Calculated properties

| Formula | Symmetry | Method | ΔEf [eV/atom] |
|---|---|---|---|
| HfN2Zr | R-3m | PBEsol | -1.91 |
| NiSc3Te2Zr3 | P-62m | r²SCAN | -0.71 |